Computed values

## V8B [Cmcm], double counting: fixed, bands: r2scan, kelvin: 600
r²SCAN+DMFT at 600 K with a fixed double counting results
minimum of the magnetic-ion character at the VBM and at the CBM (DMFT, 0 if gapless or if the gap is set by a wide band): 0.00 %
electronic heat capacity coefficient by DMFT: 38.7 mJ/(mol K²)